formula	symmetry	theory	interband ε_2 at 0.5 eV	interband ε_2 at 0.75 eV	interband ε_2 at 1 eV	interband ε_2 at 1.25 eV	interband ε_2 at 1.5 eV	interband ε_2 at 2 eV
Au2Pd2Ca3	C2/m, No. 12	r2SCAN	51	21	26	21	15	8.0